C₃H₆KO₇P [P2₁2₁2₁, #19] by r2SCAN+rVV10 → electron effective mass along the b axis 20 m0, electron effective mass along c 21 m0
ordered Sn₀.₃₇₅Ge₀.₆₂₅ [Pmm2, #25], point defect V_Sn⁰ (site 2 of 3), 32-atom simulation cell by hybrid DFT (HSE06) → density of states within about 0.4 eV of the Fermi energy 0.178 states/eV per atom
Ba₃Ag₃Cd₂InGe₆ [F222, #22] by TASK → density of states within about 0.4 eV of the Fermi energy 0.219 states/eV per atom
LiCl5 [Cm] by r2SCAN+rVV10 → electron band mass 1.30 m0
Sr₂Pt₃NiAl₄ [P-4m2, #115] by DFT (r2SCAN) → density of states within about 0.4 eV of the Fermi energy 0.500 states/eV per atom
corundum-type In₂O₃, light: lamp, lifetime: 1, gap: HSE06, bands: semilocal by AMSET (on r2SCAN's bands) → electron mobility in the cell 432.3 cm²/(V s), hole drift mobility in the PV cell 9.3 cm²/(V s)
ordered LiIn₀.₅Al₀.₅Se₀.₅S₁.₅ [P1, #1] by DFT (r2SCAN) (remark: without LO-TO splitting) → highest phonon wavenumber at q = 0 (without LO–TO splitting) 430 1/cm
Ba₂WO₅ [Pnma, #62], point defect V_O, on the 4a site, fractional coordinates 0, 0, 0 by r2SCAN with HSE06 band edges (remark: further charges may be stable) → transition level ε(+2/+1) measured from the VBM 3.45 eV, transition level ε(+2/+1) measured down from the CBM 0.80 eV